Simulation summary

Crystal, Symmetry, Functional, Remark, Result
Zn₁₁MnHf, No. 12, r²SCAN, -, magnetic moment 0.00 μB/formula unit
Nb3NiAl2C, Fd-3m, GGA-PBE, -, magnetic moment per formula unit 0.00 μB
Co₃Fe₂Mn, No. 65, GGA-PBE, -, magnetic moment per formula unit 13.68 μB
VBeCsS₃, No. 63, HSE, -, magnetic moment 0.00 μB per formula unit
MoTiMn₂O₇, No. 8, PBEsol+U, another spin order may be lower, total spin moment 10.00 μB/formula unit
KLiNi6Sb2O12, C2/m, r²SCAN+U, the magnetic order is undecided, magnetic moment per formula unit 4.00 μB
Ag2In8As7Te3, P1, r²SCAN, -, magnetic moment per formula unit 0.00 μB
Sc₈LiK₇Cl₁₆F₁₆, No. 5, r²SCAN, -, total magnetic moment 0.00 μB/formula unit
MnZr₈, No. 139, r²SCAN, -, net moment per formula unit 3.6 μB
BaSr2MoSe6, P1, r²SCAN, -, magnetic moment 0.00 μB/formula unit
cubic RuSrO₃, No. 221, LAK, -, magnetic moment 2.32 μB/formula unit
RhGaF₆, No. 162, r²SCAN, -, total spin moment 0.00 μB/formula unit
Co₄YMg, No. 216, HSE, -, total spin moment 5.97 μB/formula unit
thortveitite-type Mn₂As₂O₇, -, r²SCAN+U, -, net magnetic moment 0.00 μB per formula unit
Cu₂AgSbO₄, No. 15, r²SCAN+rVV10, -, magnetic moment per formula unit 0.00 μB
VTaTi₂C₄, No. 139, r²SCAN, -, magnetic moment 0.00 μB/formula unit